Simulation summary

Calculations on Ba2PbTeO6 (R-3) with PBEsol yield a volume of the conventional unit cell (hexagonal axes) of 480.9 Å³ and a number of formula units Z of 3.

With PBEsol, we obtain for Mg3Pb4S3Se4 (R3m) a conventional cell volume (hexagonal axes) of 992.9 Å³, a number of atoms in the cell of 42 and a volume per atom of 23.64 Å³.

Calculations on ordered Mg0.75Zn0.25S (P4/mmm) with optB88-vdW yield a volume of the unit cell of 142.1 Å³ and a number of atoms in the cell of 8.

Calculations on MnNbO3 (R-3c) with r²SCAN yield a volume of the unit cell (hexagonal axes, 30 atoms) of 348.8 Å³.

Calculations on PbMg2SeTe2 (Imm2) with r²SCAN yield a cell volume (12 atoms) of 424.4 Å³ and a volume per atom of 35.36 Å³.

With r²SCAN, we obtain for PbTiSiO5 (C2/c) a volume of the unit cell (32 atoms) of 397.8 Å³.

With MACE-MPA-0 (machine-learned potential), we obtain for KLaSn2O6 (P4/mmm) a unit cell volume of 138.2 Å³, a number of formula units Z of 1 and a volume per atom of 13.82 Å³.

With r²SCAN, we obtain for LiGeTe2 (P-1) a unit cell volume of 704.9 Å³, a number of atoms in the cell of 24 and a volume per atom of 29.37 Å³.

With PBE0, we obtain for Ca2SiO3(CN2) (P-62m) a cell volume (Z = 3) of 378.0 Å³.

Calculations on Ba4SbAs (Cmcm) with HSE06 yield a unit cell volume (24 atoms) of 989.7 Å³.

With r²SCAN, we obtain for ZrAl (R-3m) a cell volume V (hexagonal axes) of 1146 Å³ and a number of atoms in the cell of 60.

With r²SCAN, we obtain for Cu24Al5 (I-43m) a unit cell volume of 699.5 Å³ and a number of formula units Z of 2.

With PBEsol, we obtain for BeCu2SiSe4 (Amm2) (remark: doubtful: it relaxed to a cell whose proportions differ from the given one's by over 8%) a volume of the unit cell of 312.6 Å³ and a number of atoms in the cell of 16.

With PET-OMat-S (machine-learned potential), we obtain for Nb2Ru5Al (Pmmm) a cell volume (Z = 1) of 119.7 Å³ and a volume per atom of 14.96 Å³.

Calculations on AuSn2 (Pnnm) with r²SCAN yield a cell volume V (6 atoms) of 151.8 Å³.

With r²SCAN, we obtain for InRhF6 (R-3) a unit cell volume (hexagonal axes) of 313.5 Å³ and a number of formula units Z of 3.